a-Ta–Ti–O (15.7 at.% Ta, 15.1 at.% Ti and 69.3 at.% O) was studied in r²SCAN+rVV10 (remark: a learned potential made the glass), where its density equals 6.118 g/cm³, its Young's modulus equals 103.710 GPa, its mean coordination of the cations equals 5.660, its mean bond length equals 1.944 Å and its formation energy equals -3.137 eV/atom. Within r²SCAN+rVV10, a-GeTeSeS (atomic ratio Ge:Te:Se:S = 29:31:16:24) (remark: a learned potential made the glass) is found to have a density of 4.324 g/cm³, a Young's modulus of 18.925 GPa, a mean coordination of 2.587, a mean bond length of 2.441 Å and a formation energy of -0.124 eV/atom. a-AsSeS (atomic ratio As:Se:S = 36:32:32) was studied in r²SCAN+rVV10 (remark: a learned potential made the glass), where its density equals 3.698 g/cm³, its Young's modulus equals 14.2 GPa, its mean coordination equals 2.36, its mean bond length equals 2.343 Å and its formation energy equals -0.0369 eV/atom. In3O6Sb (space group No. 148) was studied in DFT (r2SCAN), where its density equals 6.74 g/cm³, its energy above competing phases equals 194 meV/atom and its cohesive energy equals 4.22 eV/atom. HfPdTi (space group No. 129) was studied in DFT (r2SCAN), where its density equals 10.46 g/cm³, its mean distance to the nearest neighbour equals 2.781 Å, its lattice constant a equals 3.183 Å, its lattice constant c equals 10.43 Å and its mean distance from the Pd site to its 13 nearest neighbours equals 2.954 Å. NiV5 (space group No. 65) was studied in DFT (r2SCAN), where its density equals 6.836 g/cm³, its mean distance to the nearest neighbour equals 2.495 Å, its lattice constant a equals 4.232 Å, its lattice constant b equals 12.07 Å, its lattice constant c equals 2.980 Å and its mean distance from the Ni site to its 14 nearest neighbours equals 2.712 Å. Within r²SCAN+rVV10, Al5As4Sb (space group No. 82) is found to have a density of 3.87 g/cm³, an energy above competing phases of 14 meV/atom and a cohesive energy of 3.90 eV/atom. Within DFT (r2SCAN), N5Y4Zr (space group No. 87) is found to have a density of 6.13 g/cm³, an energy above competing phases of 9 meV/atom, a cohesive energy of 6.58 eV/atom and a states at Fermi level of 0.15 per eV per atom. Within DFT (r2SCAN), Cr2Si (space group I4/mmm) is found to have a density of 6.24 g/cm³, an energy above competing phases of 130 meV/atom, a cohesive energy of 3.95 eV/atom and a states at Fermi level of 1.03 per eV per atom. Bi8S3 (space group No. 166) was studied in r²SCAN+rVV10, where its density equals 8.67 g/cm³, its energy above competing phases equals 37 meV/atom, its cohesive energy equals 2.86 eV/atom and its states at Fermi level equals 0.06 per eV per atom. Within DFT (r2SCAN), AgF6HgRb2 (space group No. 225) is found to have a density of 5.60 g/cm³. Na3NbO4 (space group C2/c) was studied in r²SCAN+rVV10, where its density equals 3.97 g/cm³, its energy above competing phases equals 6 meV/atom and its cohesive energy equals 5.16 eV/atom. When Na3NbO4 (cubic) is measured, the density is 3.83 g/cm³. a-La–Si–O (21.8 at.% La, 15.2 at.% Si and 63 at.% O) was studied in r²SCAN+rVV10 (remark: a learned potential made the glass), where its density equals 5.06 g/cm³. AuGeLi2Te4 (space group No. 121) was studied in r²SCAN+rVV10, where its density equals 5.61 g/cm³, its energy above competing phases equals 117 meV/atom, its cohesive energy equals 3.01 eV/atom and its states at Fermi level equals 0.64 per eV per atom. Within r²SCAN+rVV10, amorphous As2Se3 (remark: a learned potential made the glass) is found to have a density of 4.39 g/cm³. Al2Cu2S4Se6Si5 (space group No. 5) was studied in r²SCAN+rVV10, where its density equals 3.48 g/cm³, its energy above competing phases equals 37 meV/atom and its cohesive energy equals 4.20 eV/atom. Within a learned potential, amorphous Si65Ta35 oxide is found to have a density of 3.847 g/cm³, a number density of 63.225 atoms/nm³ and a mean coordination of the cations of 4.411. In9MoNb2 (space group No. 69) was studied in DFT (r2SCAN), where its density equals 8.851 g/cm³, its mean distance to the nearest neighbour equals 2.948 Å, its lattice constant a equals 5.914 Å, its lattice constant b equals 9.411 Å, its lattice constant c equals 17.73 Å and its mean distance from Mo to its 12 nearest neighbours equals 3.078 Å. Pd6Pt (space group No. 12) was studied in DFT (r2SCAN), where its density equals 13.22 g/cm³, its mean distance to the nearest neighbour equals 2.756 Å, its lattice constant a equals 8.740 Å, its lattice constant b equals 3.918 Å, its lattice constant c equals 6.176 Å and its β of the conventional cell equals 98.20 °. Cl2GeHo2 (space group No. 164) was studied in r²SCAN+rVV10, where its density equals 6.14 g/cm³ and its energy above competing phases equals -30 meV/atom. LiO6ScTe2 (space group No. 146) was studied in r²SCAN+D4, where its density equals 4.44 g/cm³ and its energy above competing phases equals 38 meV/atom. Within DFT (r2SCAN), Al2Ga5InP8 (space group No. 160) is found to have a density of 3.783 g/cm³, a mean distance to the nearest neighbour of 2.371 Å, a lattice constant a of 3.898 Å, a lattice constant c of 76.58 Å and a mean distance from the P site to its 4 nearest neighbours of 2.390 Å. a-Hf–Mg–Ti–Si–O (21.7 at.% Hf, 8.3 at.% Mg, 4.3 at.% Ti, 1.8 at.% Si and 63.9 at.% O) was studied in r²SCAN+rVV10 (remark: a learned potential made the glass), where its density equals 7.441 g/cm³, its Young's modulus equals 138.743 GPa, its mean coordination of the cations equals 5.879, its mean bond length equals 2.055 Å and its formation energy equals -3.508 eV/atom. Within DFT (r2SCAN), GdSnTe (space group No. 129) is found to have a density of 7.74 g/cm³, an energy above competing phases of 30 meV/atom, a cohesive energy of 4.28 eV/atom and a states at Fermi level of 0.45 per eV per atom.